Calculated properties

Formula & Space group & System & Method & Result & experiment \\
\hline
AlPGeS & P3m1 & on the lattice of AlPSiS & vdW-DF3-opt1 & lowest Γ-point phonon frequency excluding acoustic modes (imaginary reported as negative) 77.32 cm⁻¹ & - \\
Ta$_2$ZrSi$_2$ & P4/mbm, no. 127 & - & DFT-PBEsol & lowest Γ-point phonon frequency excluding acoustic modes (imaginary reported as negative) 101.7 cm⁻¹; e-ph resistivity at 300 K (I ∥ ab) 27.30 μΩ·cm; phonon contribution to the c-axis resistivity at 300 K 19.94 μΩ·cm; λ 0.198; mean free path of electrons at 300 K 12.26 nm & - \\
ordered Mg$_{0.375}$Cd$_{0.625}$S & R3m, no. 160 & - & DFT-r2SCAN & lowest Γ-point phonon frequency excluding acoustic modes (imaginary reported as negative) 22.53 cm⁻¹; lattice thermal conductivity (κ$_{xx}$ + κ$_{yy}$ + κ$_{zz}$)/3 at 300 K 9.466 W/m·K; κ$_{ph}$(300 K) perpendicular to the c axis 10.86 W/m·K; directionally averaged lattice thermal conductivity at 300 K without isotope scattering 9.787 W/m·K & - \\
Ga$_2$S$_3$ & R-3, no. 148 & - & DFT-r2SCAN & lowest Γ-point phonon frequency excluding acoustic modes (imaginary reported as negative) 75.88 cm⁻¹ & - \\
Ti$_3$Zr$_3$Ge$_2$As & P-62m, no. 189 & (0001) biaxial strain, ε = +2% & DFT-r2SCAN & lowest Γ-point phonon frequency excluding acoustic modes (imaginary reported as negative) 133.2 cm⁻¹ & - \\
ordered Ge$_{0.25}$Si$_{0.75}$ & P3m1, no. 156 & - & DFT-PBEsol & lowest Γ-point phonon frequency excluding acoustic modes (imaginary reported as negative) 82.16 cm⁻¹; lattice thermal conductivity (κ$_{xx}$ + κ$_{yy}$ + κ$_{zz}$)/3 at 300 K 63.44 W/m·K; κ$_{ph}$(300 K) perpendicular to the c axis 71.34 W/m·K; directionally averaged lattice thermal conductivity at 300 K without isotope scattering 71.16 W/m·K & Ge0.25Si0.75 (alloy, amorphous): thermal conductivity = 0.76 W/(m K) (298 K, sputtered film, out-of-plane), thermal conductivity = 0.76 W/(m K) (298 K, cross-plane, sputtered film) \\
layered MoLiO$_2$ & R-3m, no. 166 & at a pressure of 2 GPa & DFT-HSE06 & lowest Γ-point phonon frequency excluding acoustic modes (imaginary reported as negative) 267.5 cm⁻¹ & - \\
Sb$_2$Se$_2$Te & R3m, no. 160 & uniaxial [1-100] strain of -1.2% & SevenNet-l3i5+D3(BJ) (machine-learned potential) & lowest Γ-point phonon frequency excluding acoustic modes (imaginary reported as negative) 41.94 cm⁻¹ & - \\